{"formula": "Bi2Sr2O5", "sg": "Pnma, orthorhombic", "case": "neutral vacancy on the Bi sublattice, Wyckoff position 4c at (0.31, 0.25, 0.37), Bi-rich limit", "xc": "r²SCAN", "formation energy of the unrelaxed defect [eV]": 7.17, "change in net magnetic moment [μB]": 1}